Simulation summary

monoclinic C$_{13}$H$_{13}$N$_{3}$O$_{4}$ (space group No. 7) by r²SCAN+rVV10 shifted to the HSE06 gap → refractive index along the b axis at 589 nm 1.64, n (λ = 589 nm, E at 12° to a) 1.96, RI at 589 nm (37° from the c axis) 2.01
tetragonal Cs$_{3}$Sr$_{2}$I$_{2}$Cl$_{5}$ (space group No. 139) by r²SCAN+rVV10 shifted to the HSE06 gap → n(E ⊥ c) at 589 nm 1.71, index of refraction for c-polarized light (589 nm) 1.73
triclinic KHC$_{4}$O$_{4}$Cl$_{2}$ (space group No. 1) by r²SCAN shifted to the HSE06 gap → RI at 589 nm (42° from the c axis) 1.58, refractive index for 589 nm light polarised at an angle of 51° to the b-axis 1.75, refractive index for 589 nm light polarised at an angle of 39° to the b-axis 1.86
monoclinic Cu$_{3}$(PO$_{4}$)$_{2}$·H$_{2}$O (space group No. 15) by r²SCAN shifted to the HSE06 gap → 589 nm index of refraction with vibration direction nearly normal to (001) 1.75, n (λ = 589 nm, E at 8° to a) 1.85, refractive index along the b axis at 589 nm 1.89
monoclinic ZnNiGe$_{2}$O$_{6}$ (space group No. 15) by r²SCAN+U shifted to the HSE06 gap → n (λ = 589 nm, E at 37° to a) 1.90, refractive index along the b axis at 589 nm 1.92, RI at 589 nm (49° from the c axis) 1.94
ZnNbF6 (space group P312) by r²SCAN shifted to the HSE06 gap → n(E ⊥ c) at 589 nm 1.60, index of refraction for c-polarized light (589 nm) 1.61
Sr3MnSi2O8 (space group P-3m1) by r²SCAN+U shifted to the HSE06 gap → n(E ⊥ c) at 589 nm 1.76, index of refraction for c-polarized light (589 nm) 1.80
rhombohedral Tl$_{3}$(B$_{12}$H$_{12}$)Cl (space group No. 166) by r²SCAN shifted to the HSE06 gap → n(E ⊥ c) at 589 nm 2.07, index of refraction for c-polarized light (589 nm) 2.06
monoclinic MgPuCl$_{6}$ (space group No. 12) by r²SCAN+rVV10 shifted to the HSE06 gap → refractive index along the b axis at 589 nm 1.83, RI at 589 nm (40° from the c axis) 1.95, n (λ = 589 nm, E at 23° to a) 1.98
monoclinic C$_{10}$H$_{8}$HgI$_{2}$N$_{2}$S$_{2}$ (space group No. 15) by r²SCAN+rVV10 shifted to the HSE06 gap → RI at 589 nm (25° from the c axis) 1.89, refractive index along the b axis at 589 nm 1.90, n (λ = 589 nm, E at 20° to a) 2.19
FeP2O7 (space group P-1) by r²SCAN+U shifted to the HSE06 gap → n (λ = 589 nm, E at 56° to a) 1.73, refractive index for 589 nm light polarised at an angle of 42° to the b-axis 1.91, n (λ = 589 nm, E at 47° to a) 2.53
Tl2BaSe2 (space group R-3m) by r²SCAN+rVV10 shifted to the HSE06 gap → n(E ⊥ c) at 589 nm 3.19, index of refraction for c-polarized light (589 nm) 3.16
monoclinic K$_{3}$AuSe$_{13}$ (space group No. 13) by r²SCAN+rVV10 shifted to the HSE06 gap → refractive index along the b axis at 589 nm 2.87, RI at 589 nm (23° from the c axis) 3.49, n (λ = 589 nm, E at 27° to a) 3.72
C12H12DyNaO12 (space group C2221) by r²SCAN+rVV10 shifted to the HSE06 gap → refractive index n$_{a}$ at 589 nm 1.73, refractive index along the b axis at 589 nm 1.82, index of refraction for c-polarized light (589 nm) 1.58
orthorhombic Ag$_{2}$BiAlS$_{4}$ (space group No. 31) by r²SCAN shifted to the HSE06 gap → refractive index n$_{a}$ at 589 nm 3.10, refractive index along the b axis at 589 nm 2.64, index of refraction for c-polarized light (589 nm) 2.83
C17H14Cl2O3 (space group P-1) by r²SCAN+rVV10 shifted to the HSE06 gap → n (λ = 589 nm, E at 17° to a) 1.64, RI at 589 nm (22° from the c axis) 1.95, refractive index at 589 nm nearly normal to the ac plane 2.65